tetragonal YMn2Ga2C in P4/mmm, No. 123 by DFT-r2SCAN => states at the Fermi level per eV per atom of its element (Y 4d) 0.38, states at the Fermi level per eV per atom of its element (Mn 3d) 0.44, states at the Fermi level per eV per atom of its element (Ga 4s) 0.051, states at the Fermi level per eV per atom of its element (Ga 4p) 0.15, states at the Fermi level per eV per atom of its element (C 2p) 0.18
Co3RhPt4 in Pmma by DFT-r2SCAN => states at the Fermi level per eV per atom of its element (Co 3d) 0.93, states at the Fermi level per eV per atom of its element (Rh 4d) 1.20, states at the Fermi level per eV per atom of its element (Pt 5d) 0.44
RhPdP in F-43m by DFT-r2SCAN => states at the Fermi level per eV per atom of its element (Rh 4d) 0.63, states at the Fermi level per eV per atom of its element (Pd 4d) 0.38, states at the Fermi level per eV per atom of its element (P 3p) 0.42
NbAl in Cmmm by DFT-r2SCAN => states at the Fermi level per eV per atom of its element (Nb 4d) 0.63, states at the Fermi level per eV per atom of its element (Al 3p) 0.093
orthorhombic Ti3Mn in Cmcm, No. 63 by DFT-r2SCAN => states at the Fermi level per eV per atom of its element (Ti 3d) 0.60, states at the Fermi level per eV per atom of its element (Mn 3d) 0.78
tetragonal Zn2InSn2 in P4/mbm, No. 127 by DFT-r2SCAN => states at the Fermi level per eV per atom of its element (Zn 3d) 0.009, states at the Fermi level per eV per atom of its element (In 5s) 0.12, states at the Fermi level per eV per atom of its element (In 5p) 0.30, states at the Fermi level per eV per atom of its element (Sn 5s) 0.065, states at the Fermi level per eV per atom of its element (Sn 5p) 0.42
monoclinic Ca3Ir2Ge4 in C2/m, No. 12 by DFT-r2SCAN => states at the Fermi level per eV per atom of its element (Ca 3d) 0.36, states at the Fermi level per eV per atom of its element (Ir 5d) 0.52, states at the Fermi level per eV per atom of its element (Ge 4s) 0.035, states at the Fermi level per eV per atom of its element (Ge 4p) 0.36
tetragonal Ti4FeZn3 in P4/mmm, No. 123 by DFT-r2SCAN => states at the Fermi level per eV per atom of its element (Ti 3d) 0.52, states at the Fermi level per eV per atom of its element (Fe 3d) 0.32, states at the Fermi level per eV per atom of its element (Zn 3d) 0.008
tetragonal Hf4TaN4 in I4/m, No. 87 by DFT-r2SCAN => states at the Fermi level per eV per atom of its element (Hf 5d) 0.32, states at the Fermi level per eV per atom of its element (Ta 5d) 0.68, states at the Fermi level per eV per atom of its element (N 2p) 0.088
orthorhombic LaRhAl in Pbcm, No. 57 by DFT-r2SCAN => states at the Fermi level per eV per atom of its element (La 5d) 0.60, states at the Fermi level per eV per atom of its element (La 4f) 0.061, states at the Fermi level per eV per atom of its element (Rh 4d) 0.26, states at the Fermi level per eV per atom of its element (Al 3p) 0.31
trigonal SrAl2Ge2 in P-3m1, No. 164 by DFT-r2SCAN => states at the Fermi level per eV per atom of its element (Sr 4d) 0.049, states at the Fermi level per eV per atom of its element (Al 3p) 0.020, states at the Fermi level per eV per atom of its element (Ge 4s) 0.006, states at the Fermi level per eV per atom of its element (Ge 4p) 0.051
orthorhombic MnRhBi3 in Cmmm, No. 65 by r2SCAN+rVV10 => states at the Fermi level per eV per atom of its element (Mn 3d) 0.24, states at the Fermi level per eV per atom of its element (Rh 4d) 0.34, states at the Fermi level per eV per atom of its element (Bi 6s) 0.027, states at the Fermi level per eV per atom of its element (Bi 6p) 0.37
PdPtSi in Pnma by DFT-r2SCAN => states at the Fermi level per eV per atom of its element (Pd 4d) 0.12, states at the Fermi level per eV per atom of its element (Pt 5d) 0.093, states at the Fermi level per eV per atom of its element (Si 3p) 0.21
Ag2NiCr3Se8 in R-3m by DFT-r2SCAN => states at the Fermi level per eV per atom of its element (Ag 4d) 0.17, states at the Fermi level per eV per atom of its element (Ni 3d) 0.18, states at the Fermi level per eV per atom of its element (Cr 3d) 0.18, states at the Fermi level per eV per atom of its element (Se 4p) 0.40
tetragonal Ti3Sn in I4/mmm, No. 139 by DFT-r2SCAN => states at the Fermi level per eV per atom of its element (Ti 3d) 0.74, states at the Fermi level per eV per atom of its element (Sn 5s) 0.006, states at the Fermi level per eV per atom of its element (Sn 5p) 0.17
YScMgRu in P4mm by DFT-r2SCAN => states at the Fermi level per eV per atom of its element (Y 4d) 0.53, states at the Fermi level per eV per atom of its element (Sc 3d) 0.47, states at the Fermi level per eV per atom of its element (Ru 4d) 0.33
Ca4Mg3Cu in P4/mmm by DFT-r2SCAN => states at the Fermi level per eV per atom of its element (Ca 3d) 0.85, states at the Fermi level per eV per atom of its element (Cu 3d) 0.063
tetragonal ScCoIn5 in P4/mmm, No. 123 by DFT-r2SCAN => states at the Fermi level per eV per atom of its element (Sc 3d) 0.56, states at the Fermi level per eV per atom of its element (Co 3d) 0.76, states at the Fermi level per eV per atom of its element (In 5s) 0.035, states at the Fermi level per eV per atom of its element (In 5p) 0.19
Y4NiIn in F-43m by DFT-r2SCAN => states at the Fermi level per eV per atom of its element (Y 4d) 1.02, states at the Fermi level per eV per atom of its element (Ni 3d) 0.36, states at the Fermi level per eV per atom of its element (In 5s) 0.025, states at the Fermi level per eV per atom of its element (In 5p) 0.43
tetragonal Mg3CrAu12 in P4/mmm, No. 123 by DFT-r2SCAN => states at the Fermi level per eV per atom of its element (Cr 3d) 0.37, states at the Fermi level per eV per atom of its element (Au 5d) 0.093
tetragonal Hf2GeSb3 in P-4m2, No. 115 by DFT-r2SCAN => states at the Fermi level per eV per atom of its element (Hf 5d) 0.42, states at the Fermi level per eV per atom of its element (Ge 4s) 0.046, states at the Fermi level per eV per atom of its element (Ge 4p) 0.17, states at the Fermi level per eV per atom of its element (Sb 5s) 0.025, states at the Fermi level per eV per atom of its element (Sb 5p) 0.23
orthorhombic Mg6Cu2In in Immm, No. 71 by DFT-r2SCAN => states at the Fermi level per eV per atom of its element (Cu 3d) 0.050, states at the Fermi level per eV per atom of its element (In 5s) 0.077, states at the Fermi level per eV per atom of its element (In 5p) 0.47
rhombohedral MoPd2Au in R-3m, No. 166 by DFT-r2SCAN => states at the Fermi level per eV per atom of its element (Mo 4d) 1.77, states at the Fermi level per eV per atom of its element (Pd 4d) 0.82, states at the Fermi level per eV per atom of its element (Au 5d) 0.14
Cs3ThU3Se8 in R-3m by r2SCAN+rVV10 => states at the Fermi level per eV per atom of its element (Th 6d) 0.023, states at the Fermi level per eV per atom of its element (Th 5f) 0.005, states at the Fermi level per eV per atom of its element (U 6d) 0.020, states at the Fermi level per eV per atom of its element (U 5f) 0.15, states at the Fermi level per eV per atom of its element (Se 4p) 0.007
orthorhombic V3InC in Cmcm, No. 63 by DFT-r2SCAN => states at the Fermi level per eV per atom of its element (V 3d) 0.50, states at the Fermi level per eV per atom of its element (In 5s) 0.013, states at the Fermi level per eV per atom of its element (In 5p) 0.093, states at the Fermi level per eV per atom of its element (C 2p) 0.025
tetragonal Y5RhSe4 in I4/mmm, No. 139 by DFT-r2SCAN => states at the Fermi level per eV per atom of its element (Y 4d) 0.67, states at the Fermi level per eV per atom of its element (Rh 4d) 0.25, states at the Fermi level per eV per atom of its element (Se 4p) 0.054
orthorhombic CaFeNb2N4 in Cmcm, No. 63 by DFT-r2SCAN => states at the Fermi level per eV per atom of its element (Ca 3d) 0.030, states at the Fermi level per eV per atom of its element (Fe 3d) 0.50, states at the Fermi level per eV per atom of its element (Nb 4d) 0.29, states at the Fermi level per eV per atom of its element (N 2p) 0.083
Ti6SiN4 in Cmcm by DFT-r2SCAN => states at the Fermi level per eV per atom of its element (Ti 3d) 0.86, states at the Fermi level per eV per atom of its element (Si 3p) 0.18, states at the Fermi level per eV per atom of its element (N 2p) 0.099
Y12Ni6Sb in Im-3 by DFT-r2SCAN => states at the Fermi level per eV per atom of its element (Y 4d) 0.90, states at the Fermi level per eV per atom of its element (Ni 3d) 0.47, states at the Fermi level per eV per atom of its element (Sb 5s) 0.031, states at the Fermi level per eV per atom of its element (Sb 5p) 0.23
orthorhombic UAl in Pmma, No. 51 by DFT-r2SCAN => states at the Fermi level per eV per atom of its element (U 6d) 0.39, states at the Fermi level per eV per atom of its element (U 5f) 1.60, states at the Fermi level per eV per atom of its element (Al 3p) 0.18
rhombohedral LaMg2Pd2Sn2 in R-3m, No. 166 by DFT-r2SCAN => states at the Fermi level per eV per atom of its element (La 5d) 0.75, states at the Fermi level per eV per atom of its element (La 4f) 0.10, states at the Fermi level per eV per atom of its element (Pd 4d) 0.25, states at the Fermi level per eV per atom of its element (Sn 5s) 0.021, states at the Fermi level per eV per atom of its element (Sn 5p) 0.61
monoclinic Ti4IrGa in C2/m, No. 12 by DFT-r2SCAN => states at the Fermi level per eV per atom of its element (Ti 3d) 0.69, states at the Fermi level per eV per atom of its element (Ir 5d) 0.37, states at the Fermi level per eV per atom of its element (Ga 4s) 0.047, states at the Fermi level per eV per atom of its element (Ga 4p) 0.27